Calculated properties

C20H12N2O4Pb (#2)
functional: r²SCAN+rVV10
mean Bader effective charge QB of N: -1.32 e
mean Bader effective charge QB of H: 0.09 e
mean Bader effective charge QB of Pb: 1.41 e
mean Bader effective charge QB of C: 0.26 e
mean Bader effective charge QB of O: -1.26 e

InNTiY2 (#123)
functional: GGA-PBEsol
lowest zone-centre optic mode frequency (negative when imaginary): 97.54 1/cm

B4CuNi3Pr2 (#21)
functional: PET-OMat-S (machine-learned potential)
G_VRH: 59.81 GPa
VRH Young's modulus: 153.7 GPa
Hill-averaged Poisson ratio: 0.285
polycrystalline longitudinal sound velocity: 5.298 km/s
transverse wave speed cT in a polycrystalline solid: 2.907 km/s
Debye temperature derived from elastic moduli: 407.8 K

Cs2Ba2(CO3)3 (I213)
functional: r²SCAN
remark: signs depend on the cell's orientation
Pockels tensor component r41: -0.22 pm/V

BGaTa4 (110) (#124), 8.5 Å slab
functional: HSE
calculated Eg: 0.00 eV

MgAg2SiS4 (P-42m)
functional: LDA
cell volume per atom: 20.7 Å³ per atom

cubic SrTe (100) on TiO2 (100) [P42/mnm]
functional: r²SCAN+rVV10 with HSE06 band edges
barrier height for holes going from SrTe to TiO2: 2.75 eV
barrier height for electrons going from TiO2 to SrTe: 1.57 eV

Ba6IrSr3 (#63)
functional: r²SCAN
formation energy: -0.10 eV atom⁻¹

AsNO (#9)
functional: WC
electron effective mass m*: 0.56 m_e

ZrIrBi (F-43m)
functional: r²SCAN shifted to the HSE06 gap
n(0): 4.07
high-frequency dielectric constant ε∞: 16.6
n(589 nm): 4.78
lowest photon energy with direct absorption coefficient α_dir ≥ 1 μm⁻¹: 0.96 eV
calculated absorption onset relative to the band gap: 0.05 eV
lowest photon energy with direct absorption coefficient α_dir ≥ 10 μm⁻¹: 2.02 eV

LaNiZn (#12)
functional: r²SCAN
mean Bader effective charge QB of La: 1.26 e
mean Bader effective charge QB of Ni: -0.77 e
mean Bader effective charge QB of Zn: -0.49 e

O20Sn7Ti3 (#65), electrons as charge carriers
functional: r²SCAN + spin-orbit coupling
S (900 K, doping 1e+18 cm⁻³): -720 uV/K
S (900 K, doping 1e+19 cm⁻³): -522 uV/K
S (900 K, doping 1e+20 cm⁻³): -325 uV/K
S (900 K, doping 1e+21 cm⁻³): -139 uV/K

InSTi2 (#160)
functional: HSE
formation energy: -0.84 eV atom⁻¹

Ga4SSeTe2 (#160)
functional: rVV10
lowest zone-centre optic mode frequency (negative when imaginary): 19.99 1/cm

BaVN2 (Cmce)
functional: r²SCAN
formation energy: -1.29 eV atom⁻¹

nickel(II) stannate (NiSnO3) (#148)
functional: PBEsol+DMFT
largest screened d-shell local moment in the paramagnetic phase: 1.891 μB
maximum short-time (τ = 0) d-shell moment: 1.921 μB

GaMnS5Sr2 (#1)
functional: r²SCAN
3d-projected electron count per Mn site in the occupied bands: 5.3
centroid of the occupied Mn 3d PDOS (E_VBM = 0): -2.99 eV
4s-projected electron count per Ga site in the occupied bands: 1.0
centroid of the occupied Ga 4s PDOS (E_VBM = 0): -7.98 eV
4p-projected electron count per Ga site in the occupied bands: 1.7
3p-projected electron count per S site in the occupied bands: 5.0

BeHgSi2P4 (I-4)
functional: PET-MAD-S 1.6 (machine-learned potential)
bulk modulus K: 89 GPa

(NO2)AsF6 (C2/m)
functional: r²SCAN+rVV10
remark: has imaginary modes; without LO-TO splitting
top zone-centre optical mode: 2446 1/cm

YSc5N6 (C2/m), Zr on Y's site, in the growth that favours it most
functional: r²SCAN with HSE06 band edges
remark: further charges may be stable; Its formation energy is below zero at every Fermi level, so either the crystal takes up this defect in bulk, or a competing phase that would limit it isn't listed
formation energy (charge +1, Fermi level at VBM): -1.65 eV
formation energy (charge 0, Fermi level at VBM): -0.69 eV

Zn3WN4 (Pmn21), N vacancy, site 2a at 0 0.14 0.62
functional: r²SCAN with HSE06 band edges
remark: further charges may be stable
trap level Et − Ev (-1/-2): 3.27 eV
trap depth Ec − Et (-1/-2): 0.58 eV
trap level Et − Ev (-2/-3): 3.79 eV
trap depth Ec − Et (-2/-3): 0.05 eV

Cu4InSc (#216), electrons as charge carriers
functional: r²SCAN + spin-orbit coupling
remark: The undoped crystal's own electrons and holes change the coefficient by 10 μV/K or more up to 10²⁰ per cm³ at 300 K, up to 10²⁰ at 600 K and up to 10²⁰ at 900 K, and the second set's often at heavier doping and lower temperature too. Those values, of which some even have their sign reversed, hang on the overlap, and on giving electrons and holes the same relaxation time. r2SCAN can close a real gap. HSE06 gives these bands no gap
(S²σ/τ)_max at T = 300 K: 6.0 ×10¹⁰ W/(m K² s)
(S²σ/τ)_max at T = 600 K: 20 ×10¹⁰ W/(m K² s)
(S²σ/τ)_max at T = 900 K: 33 ×10¹⁰ W/(m K² s)

Hf4N2SnZn (#187)
functional: r²SCAN
lightness in the CIE L*a*b* color space: 77
colour parameter a*: 2
CIE b*: 1
CIELAB chroma C*: 2

hexagonal TaSi2 (10-10)/monoclinic HgCdO2 (100) stack
functional: r²SCAN+rVV10
remark: this method failed a lab check: work of separation
W_sep: 3.25 J/m^2

N4SiSnZn2 (#31), zinc vacancy
functional: HSE
trap level Et − Ev (-1/-2): 1.24 eV
trap depth Ec − Et (-1/-2): 1.31 eV

IrB (P-6m2)
functional: r²SCAN
D_calc: 15.67 g cm⁻³
energy relative to competing phases: 46 meV atom⁻¹
E_coh: 6.87 eV atom⁻¹
electronic density of states at the Fermi level N(EF): 0.41 per eV per atom

WTe1.5Se0.5 (#194), randomly substituted solid solution
functional: HSE
calculated Eg: 1.32 eV

AlPo2Tl (#140), ε_biax = +1.5% in the (001) plane
functional: r²SCAN
cell volume per atom: 34.7 Å³ per atom

B2Cr2Fe5Si (#127)
functional: r²SCAN
dNN(Fe–B): 2.02 angstrom
dNN(Fe–Si): 2.33 angstrom
dNN(Cr–B): 2.43 angstrom

Mo2O9SbY (#15)
functional: r²SCAN
bulk modulus K: 53 GPa

La2SbSe (#123)
functional: LDA
lowest zone-centre optic mode frequency (negative when imaginary): 64.84 1/cm

Na2S5SiTi (#36)
functional: r²SCAN
EFG tensor eigenvalue Vzz for Ti: 2.56 ×10²¹ V/m²
asymmetry parameter of the electric field gradient at Ti: 0.66
abs(CQ) for Ti: 15.3 MHz
position of the highest-frequency peak in the titanium NQR spectrum: 3.13 MHz
EFG tensor eigenvalue Vzz for Si: -3.89 ×10²¹ V/m²
asymmetry parameter of the electric field gradient at Si: 0.20